According to r²SCAN, Sr2GaAlS5 in Cmc21, No. 36 has a calculated Eg^dir of 2.59 eV. According to r²SCAN+U, NiFeTi2O6 in P1, No. 1 has a calculated Eg^dir of 1.84 eV. According to HSE06, CeIn2PuSe4 in P2/m, No. 10 has a calculated Eg^dir of 1.50 eV. At the HSE06 level, scheelite-type praseodymium arsenate (remark: 4f levels left out) shows a calculated Eg^dir of 6.22 eV. According to HSE06, Li2Zn2InGaP4 in P-4m2, No. 115 has a calculated Eg^dir of 1.68 eV, a crystallographic density Dx of 4.05 g cm⁻³ and a decomposition energy ΔEd (compound minus competing phases) of 21 meV atom⁻¹. At the r²SCAN+rVV10 level, Cs2IrBrCl5 in I4mm, No. 107 shows a calculated Eg^dir of 0.28 eV. According to r²SCAN+rVV10, AsOBr in C2, No. 5 has a calculated Eg^dir of 2.92 eV. According to HSE06, YCuMg3S5 in C2/m, No. 12 has a calculated Eg^dir of 2.74 eV.